Computed values

silver zirconium fluoride Ag<sub>3</sub>Zr<sub>2</sub>F<sub>14</sub> (P-1)
functional: r2SCAN
elastic modulus c<sub>44</sub>: 32.4 GPa
elastic modulus c<sub>55</sub>: 30.1 GPa
elastic modulus c<sub>66</sub>: 53.8 GPa
elastic modulus c<sub>14</sub>: 11.2 GPa
elastic modulus c<sub>15</sub>: 2.6 GPa
elastic modulus c<sub>16</sub>: -2.5 GPa

rhenium cobalt boride ReCoB (Pnma)
functional: r2SCAN
elastic modulus c<sub>11</sub>: 531 GPa
elastic modulus c<sub>12</sub>: 350 GPa
elastic modulus c<sub>13</sub>: 220 GPa
elastic modulus c<sub>22</sub>: 433 GPa
elastic modulus c<sub>23</sub>: 330 GPa
elastic modulus c<sub>33</sub>: 607 GPa